Si2CGe (space group P3m1); PET-MAD-S 1.6 (machine-learned potential); unit cell volume: 181.5 Å³; number of formula units Z: 3; volume per atom: 15.13 Å³